- Ni3Co3FeB3 (P63mc, hexagonal): PBEsol net magnetic moment 4.61 μB per formula unit
- Lu2O2Te (Amm2, orthorhombic): PBEsol total magnetic moment 0.00 μB per formula unit
- BaLa3Sc4O12H (Pm, monoclinic): HSE06 magnetic moment per formula unit 0.00 μB
- NiHgO2 (R-3m, rhombohedral): r2SCAN+U total magnetic moment per formula unit 0.00 μB
- NiPd5 (P4/mmm, tetragonal): HISS M_tot per f.u. 3.09 μ_B
- Ga2Ni3Ge (P-6m2, hexagonal): r2SCAN total magnetic moment 0.00 μB/formula unit
- Tl9Sm (C2/m, monoclinic): r2SCAN (remark: 4f moments left out) total magnetic moment per formula unit 0.00 μB
- Ga2Sc6C (Fm-3m, cubic): r2SCAN magnetic moment 1.10 μB/formula unit